Computed values

rev-vdW-DF2 predicts that Si (Cmcm, #63) has an energy difference ΔE with respect to the Pm-3m phase of 0.33 meV atom⁻¹.